First-principles data

- CuAl<sub>3</sub> (space group P4/mmm, #123): r²SCAN+SOC electronic DOS in a window of about ±0.4 eV centered on the Fermi energy 0.320 states/eV per atom
- CuGaF<sub>6</sub> (space group R32, #155): PBE density 4.12 g/cc, energy relative to competing phases 38 meV atom⁻¹, cohesive energy per atom 3.57 eV atom⁻¹, DOS at the Fermi level 0.10 per eV per atom
- zinc-blende AlP: PBEsol Poisson's ratio from the Hill-averaged bulk and shear moduli 0.276, longitudinal wave velocity of the polycrystalline aggregate 7.934 km/s, polycrystalline transverse sound velocity 4.414 km/s, Debye characteristic temperature from elastic data 534.9 K; vs experiment: Debye temperature 687 K (300 K)
- VMnCo<sub>3</sub>Sn (space group P3m1, #156): r2SCAN volume per atom 13 Å^3/atom
- LaB<sub>6</sub> (space group Pm-3m, #221), ε_[001] = +1%, uniaxial: PBE electronic DOS in a window of about ±0.2 eV centered on the Fermi energy 0.120 states/eV per atom
- YNiH<sub>3</sub> (space group Cmcm, #63): r2SCAN density 5.38 g/cc, energy relative to competing phases 4 meV atom⁻¹, cohesive energy per atom 3.72 eV atom⁻¹, DOS at the Fermi level 0.16 per eV per atom
- Cr1 O6 Te1 Yb1 (space group P21212): a test of r²SCAN+U's magnetic order (no splitting calculated) mean altermagnetic spin-splitting energy calculated with the HSE06 hybrid functional 0.000 eV
- fcc Zr: optB88-vdW Debye characteristic temperature from elastic data 257.6 K; vs experiment: Zr (phase not stated): Debye temperature 290 K (5 K, calorimetric)
- Zn2SSe (space group P3m1): PBEsol elastic stiffness coefficient c<sub>33</sub> 137.2 GPa, elastic stiffness coefficient c<sub>44</sub> 25.40 GPa, Poisson's ratio from the Hill-averaged bulk and shear moduli 0.313, longitudinal wave velocity of the polycrystalline aggregate 4.818 km/s, polycrystalline transverse sound velocity 2.513 km/s, Debye characteristic temperature from elastic data 304.8 K
- RbLuHgSe3 (space group Cmcm): HSE06 theoretical lowest direct bandgap 2.23 eV
- Be–S defect in a layer of Ga<sub>21</sub>In<sub>15</sub>N<sub>36</sub> of thickness 10 nm: VASP (HSE06 on PBE+U geometries) defect level above the VBM 0.3064 eV, log10 of the Shockley–Read–Hall lifetime -6.62 s, IQE at J = 1000 A/cm² 47.7 %
- CuTiSbTe2 (space group P-3m1): r2SCAN density 6.29 g/cc, energy relative to competing phases 106 meV atom⁻¹, cohesive energy per atom 3.52 eV atom⁻¹, DOS at the Fermi level 0.51 per eV per atom
- Gd(OH)2Cl (space group P21/m): r2SCAN max. atomic moment 6.89 μB, volume magnetization μ<sub>0M</sub> 0.00 T, energy gain of the FM state over the most stable alternative spin configuration -1 meV per magnetic atom
- NaHg (space group Cmmm, #65): r2SCAN magnetization M 0.0 Bohr magnetons per atom
- LiBa2GaO4 (space group Cmc21): r2SCAN magnetization M 0.0 Bohr magnetons per atom
- PbSi<sub>5</sub>C<sub>6</sub> (space group P3m1, #156): PBE (remark: doubtful: the gap is so narrow that the bands may be inverted) direction-averaged hole mass m<sub>h</sub> (harmonic mean) 0.626 m_e
- MoSSe (space group P-3m1, #164), sheet, 2-layer: PBE+D3(BJ) cleavage energy E<sub>cl</sub> 0.6 J/m2
- Na<sub>4</sub>PtH<sub>4</sub> (space group I4/m, #87): r²SCAN+rVV10 volume per atom 14 Å^3/atom
- InGaSeTe (space group Cm, #8), sheet, 1 layer thick: PET-MAD-S 1.6+D3(BJ) (machine-learned potential) cleavage energy E<sub>cl</sub> 0.3 J/m2
- ZrCl2 (space group Fm-3m): PBEsol electronic DOS in a window of about ±0.2 eV centered on the Fermi energy 1.665 states/eV per atom, average band velocity magnitude at E<sub>F</sub> 1.620 10⁵ m/s, ħω_p (directional average) 2.701 eV, orientationally averaged ρλ figure of merit 11.60 10⁻¹⁶ Ω m²
- KOCN (space group Pnma, #62): r2SCAN density 1.72 g/cc, cohesive energy per atom 5.10 eV atom⁻¹
- CsLiCd<sub>2</sub>Bi<sub>2</sub> (space group P-3m1, #164), temperature: 300: a constant relaxation time in r²SCAN with spin-orbit coupling S (undoped, T = 300 K) -48 μV/K
- LaYP<sub>2</sub> (space group R-3m, #166): r2SCAN magnetization M 0.0 Bohr magnetons per atom
- SrZn<sub>2</sub>Sb<sub>2</sub> (space group P-3m1, #164): PBEsol formation energy -0.5 eV atom⁻¹